First-principles data

TiZr2V (F-43m) was studied in AM05, where its unit-cell volume equals 293.7 Å³, its number of formula units Z equals 4 and its volume per atom equals 18.35 Å³. ordered Mg0.4Zn0.6S0.8Se0.2 (I-4m2) was studied in vdW-DF2, where its unit-cell volume equals 462.9 Å³, its number of atoms in the cell equals 20 and its volume per atom equals 23.15 Å³. Within r2SCAN meta-GGA, CuCd2GaTe4 (I-42m) is found to have a cell volume V of 498.0 Å³ and a number of atoms in the cell of 16. MnFeCo3Pd3 (Pmmm) was studied in DFT (PBE) (remark: doubtful), where its cell volume V (Z = 1) equals 105.7 Å³. Cs5SbO (Immm) was studied in r²SCAN+rVV10, where its unit cell volume equals 583.1 Å³ and its number of formula units Z equals 2. PtAu2Fe4 (Cmmm) was studied in DFT (PBEsol), where its unit-cell volume equals 194.6 Å³ and its number of atoms in the cell equals 14. MgCd4ZnTe6 (P3m1) was studied in DFT (PBEsol), where its unit cell volume equals 395.8 Å³, its number of formula units Z equals 1 and its volume per atom equals 32.99 Å³. Within DFT (PBEsol), MgZn4SeTe4 (Imm2) is found to have a cell volume of 554.7 Å³ and a number of formula units Z of 2. Within rev-vdW-DF2, MoC (F-43m) is found to have a unit cell volume of 103.2 Å³, a number of formula units Z of 4 and a volume per atom of 12.90 Å³. Within WC, TiP-type ZrAs (P63/mmc) is found to have a unit cell volume of 159.5 Å³ and a number of formula units Z of 4. LiMgAuSn (F-43m) was studied in r2SCAN meta-GGA, where its unit-cell volume equals 291.8 Å³, its number of atoms in the cell equals 16 and its volume per atom equals 18.24 Å³. Sc4CdPb (P-6m2) was studied in PET-MAD-S 1.6 (machine-learned potential), where its unit cell volume (6 atoms) equals 138.6 Å³. Within PET-OMat-S (machine-learned potential), RuPtNi2 (R-3m) is found to have a conventional cell volume (hexagonal axes, 12 atoms) of 155.1 Å³. Within rev-vdW-DF2, PbSnO2 (P21/m) is found to have a unit cell volume (Z = 2) of 154.0 Å³. In3Al2P5 (I-4m2) was studied in SevenNet-0 (machine-learned potential), where its conventional cell volume equals 478.5 Å³ and its number of formula units Z equals 2. LaCuAsH (P3m1) was studied in r2SCAN meta-GGA, where its unit cell volume (4 atoms) equals 66.40 Å³. IrNi (R-3m) was studied in r2SCAN meta-GGA, where its unit-cell volume (hexagonal axes, Z = 3) equals 75.39 Å³. CrO (P-62m) was studied in DFT (PBEsol) (remark: not the ground state; doubtful), where its unit cell volume equals 56.95 Å³ and its number of formula units Z equals 3. SrLiBi (P63/mmc) was studied in MACE-MPA-0+D3(BJ) (machine-learned potential), where its unit-cell volume (Z = 2) equals 166.7 Å³ and its volume per atom equals 27.79 Å³. Co5MoSi4 (P4/mmm) was studied in r2SCAN meta-GGA (remark: doubtful), where its unit cell volume equals 109.2 Å³ and its number of atoms in the cell equals 10. Within PET-OMAD-S (machine-learned potential), YNi2Si2 (I4/mmm) is found to have a volume of the conventional unit cell (Z = 2) of 145.7 Å³. Within r2SCAN meta-GGA, TlYIn2O6 (R3) is found to have a unit-cell volume (hexagonal axes) of 406.2 Å³ and a number of formula units Z of 3. Within r2SCAN meta-GGA, RaH2 (Fm-3m) is found to have a volume of the conventional unit cell (12 atoms) of 282.0 Å³. Ba3CdS4 (I-43m) was studied in HSEsol, where its conventional cell volume (16 atoms) equals 418.1 Å³ and its volume per atom equals 26.13 Å³.